Calculated properties

Compound  Symmetry  System  Method  Result
magnesium selenide MgSe2  C2/m  -  r²SCAN+rVV10  ⟨V_Bader⟩(Mg) 6.2 Å^3; ⟨V_Bader⟩(Se) 33.3 Å^3
La2AgGa intermetallic  P4/mmm  -  r²SCAN  ε_2^inter(3 eV) 9.4; ε_2^inter(5 eV) 6.9
tantalum nitride TaN  I4_1md  temperature: 300 K  r²SCAN  median velocity of phonons carrying heat along the worst-conducting direction 2.0 km/s; median lifetime of phonons carrying heat along the worst-conducting direction 170 ps
sodium gold oxide Na3AuO2  P4_2/mnm  -  r²SCAN  √⟨u²⟩ per Cartesian component for Na at 298 K 0.140 angstrom; √⟨u²⟩ per Cartesian component for Au at 298 K 0.106 angstrom; √⟨u²⟩ per Cartesian component for O at 298 K 0.112 angstrom